Calculated properties

| compound | space group | case | method | result |
|---|---|---|---|---|
| rock-salt NbC | Fm-3m | -1.2% uniaxial strain along [110] | PET-OMAD-S (machine-learned potential) | lowest Γ-point phonon frequency excluding acoustic modes (imaginary reported as negative) 516.5 cm⁻¹ |
| monoclinic SbClF$_2$ | Cm | - | the Bethe-Salpeter equation (on r2SCAN's bands) | BSE binding energy of the lowest singlet exciton 1.536 eV; energy of the first bright exciton relative to the lowest singlet exciton 62 meV; total oscillator strength of the lowest bright exciton 1.65 per nm³; oscillator strength f of the lowest-energy bright exciton, maximized over light polarization 5.0 per nm³; exciton singlet–triplet splitting 1116.6 meV |